- EuAu<sub>3</sub>In<sub>3</sub> (No. 59): r2SCAN meta-GGA N(E<sub>F</sub>) with SOC 0.51 per eV per atom
- LiCa<sub>2</sub>CoH<sub>6</sub> (No. 225): r²SCAN shifted to the HSE06 gap long-wavelength refractive index 2.42, electronic dielectric constant 5.86, n(589 nm) 2.77, E<sub>onset</sub> (direct absorption, α = 1/μm) 2.34 eV, computed onset–gap separation (E<sub>onset</sub> − E<sub>gap</sub>) 0.27 eV, E<sub>onset</sub> (direct absorption, α = 10/μm) 2.56 eV